| Compound | Symmetry | Case | Method | Remark | Result |
|---|---|---|---|---|---|
| LuTa<sub>3</sub>O<sub>9</sub> | #11 | (001) slab, terminated by 2 O over Lu, from the bulk band edges | HSE06 | - | E<sub>vac</sub> − E<sub>VBM</sub> 8.23 eV |
| Cu2GaAlSe2S2 | C2 | Mg on Ga's site, in the growth that favours it most | r²SCAN with HSE06 band edges | - | E<sub>f</sub>(q = 0, E<sub>F</sub> = E<sub>VBM</sub>) 0.94 eV; E<sub>f</sub>(q = -1, E<sub>F</sub> = E<sub>VBM</sub>) 1.03 eV |
| BaSrGe | #62 | - | r²SCAN+SOC | The undoped crystal's own electrons and holes change the coefficient by 10 μV/K or more up to 10¹⁸ per cm³ at 300 K, up to 10¹⁹ at 600 K and up to 10²⁰ at 900 K, and the second set's often at heavier doping and lower temperature too. Those values, of which some even have their sign reversed, hang on the gap, and on giving electrons and holes the same relaxation time. r2SCAN usually makes a gap too narrow. HSE06 gives these bands a gap of 0.36 eV | intrinsic a-axis thermopower at 300 K -160 uV/K; intrinsic a-axis thermopower at 600 K -67 uV/K; Seebeck tensor component S<sub>bb</sub> at 300 K without doping 4 uV/K; Seebeck tensor component S<sub>bb</sub> at 900 K without doping -36 uV/K |
| Ta<sub>3</sub>W<sub>13</sub> | #221 | - | r2SCAN | - | magnetization M 0.00 μ_B/atom |
| NaMn(SO<sub>4</sub>)<sub>2</sub> | #2 | - | r²SCAN+U | - | electron effective mass in a direction tilted 8 degrees from the a axis 4.2 m_e; electron effective mass at 9° from the normal to the ac plane 19 m_e |
| In<sub>3</sub>AsSe<sub>3</sub> | #31 | - | r²SCAN+rVV10 | - | elastic stiffness C11 73.6 GPa; elastic stiffness C12 9.4 GPa; elastic stiffness C13 22.3 GPa; elastic stiffness C22 64.7 GPa; elastic stiffness C23 23.5 GPa; elastic stiffness C33 41.4 GPa |
| CsNa<sub>2</sub>Bi | #59 | - | r²SCAN+rVV10 | - | distance to the convex hull 3 meV per atom; cohesive energy E<sub>c</sub> 1.91 eV/atom; mass per unit volume 4.04 g/cm³; formation energy per atom including spin-orbit coupling -0.502 eV/atom |
| Sr3Rh2Ga9 | Immm | - | r2SCAN | - | K<sub>0</sub> 54 GPa |